Simulation summary

HSE06 with spin–orbit coupling gives holes in ZnC2O4 (zinc(II) oxalate) (space group P21/c, monoclinic) a S at carrier concentration 1e+18 cm⁻³ and T = 900 K of 799 uV/K, a S at carrier concentration 1e+19 cm⁻³ and T = 900 K of 601 uV/K, a S at carrier concentration 1e+20 cm⁻³ and T = 900 K of 403 uV/K and a S at carrier concentration 1e+21 cm⁻³ and T = 900 K of 206 uV/K. r2SCAN+U gives a neutral O vacancy in V2O3 (space group Iba2) (site 8c at 0.09 0.11 0.15, O-rich) a Δμ_tot of 0.0 Bohr magnetons. GGA-PBEsol predicts that InLaSe4TlY (space group P2/m, monoclinic) (constrained to the LaTlInBiSe4 lattice) has an average electron effective mass of 0.71 m₀. r²SCAN predicts that LaNiPRhSn (space group P4/nmm, tetragonal) has a stiffness coefficient c11 of 175 GPa, a stiffness coefficient c12 of 89.6 GPa, a stiffness coefficient c13 of 111 GPa, a stiffness coefficient c33 of 190 GPa, a stiffness coefficient c44 of 59.4 GPa and a stiffness coefficient c66 of 50.8 GPa. r2SCAN with HSE06 band edges predicts that substitutional iron on the tin site in O8SnTe3 (space group Ia-3, cubic) (remark: further charges may be stable) has a ZPL position for electron capture by a center of charge +1 of 3.29 eV, a relaxation energy for electron capture in charge state +1 of 0.91 eV, an avg. phonon energy (e⁻ capture at q = +1) of 79 meV, a lower-bound Huang-Rhys factor for capture of an electron by the defect with charge +1 of 11.6, a classical barrier for nonradiative electron capture in the +1 charge state of 1.55 eV and a free-to-bound emission peak (radiative electron capture, initial q = +1) of 2.38 eV. GGA-PBEsol predicts that GeMn2S4 (space group I-42m, tetragonal) (constrained to the Mn2GeSe4 lattice) has a wavenumber of the lowest-lying optical phonon at the Brillouin zone centre (negative if imaginary) of 83.93 cm-1. r²SCAN predicts that Al2CePd2 (space group P4/nmm, tetragonal) has a n(Al 3p) per atom summed over filled states of 2.0 and a centre of gravity of the occupied Al 3p states with respect to the Fermi energy of -2.65 eV. r²SCAN gives Ag2AuCu (space group P4/nmm, tetragonal) a heat of formation of -0.03 eV atom⁻¹. r2SCAN+rVV10 predicts that Br3OTb2(20-1) surface (space group C2/m, monoclinic) (remark: 4f levels left out) has an E_vac − E_VBM of 4.06 eV. r2SCAN+rVV10 gives C10H12N2 (space group P21/c, monoclinic) (at a pressure of 1 GPa) a reciprocal of the direction-averaged inverse hole effective mass of 1.637 m₀. r2SCAN+rVV10 shifted to the HSE06 gap gives CsPbHoCl6 (space group P312) a long-wavelength refractive index of 1.72, a clamped-ion dielectric permittivity ε(∞) of 2.95, an index of refraction n for 589 nm light of 1.75, a static electronic birefringence of 0.036, a Δn at 589 nm of 0.041 and a constringence of 29. HSE06 with spin–orbit coupling predicts that electrons in AgGaTe2 (space group P-4m2) has a S at carrier concentration 1e+18 cm⁻³ and T = 300 K of -174 uV/K, a S at carrier concentration 1e+19 cm⁻³ and T = 300 K of -96 uV/K and a S at carrier concentration 1e+20 cm⁻³ and T = 300 K of -51 uV/K.